Computed values

According to DFT (r2SCAN), a solid solution of sulfur in copper at a temperature of 500 K has a segregation free energy at grain boundaries (ΔF_seg) of -0.983 eV, a segregation energy at the most favorable site of -1.27 eV and a volume change per solute atom of 3.91 Å³. According to r²SCAN with HSE06 band edges, interstitial phosphorus in chalcopyrite SnBeP₂ has a free-to-bound emission linewidth at room temperature (hole capture in charge state -1) of 0.28 eV.